Simulation summary

| compound | symmetry | method | ωp [eV] | rms Fermi velocity ⟨v_F²⟩^(1/2) [×10⁵ m/s] | bulk resistivity × electron mean free path [×10⁻¹⁶ Ω m²] | minimum unscreened plasma frequency [eV] | Drude plasma energy (maximum over directions) [eV] | ρλ along the most favorable axis [×10⁻¹⁶ Ω m²] |
|---|---|---|---|---|---|---|---|---|
| Nb12RuAl3 | Pmmm | r²SCAN | 2.91 | 2.49 | 15.6 | 2.67 | 3.22 | 13.1 |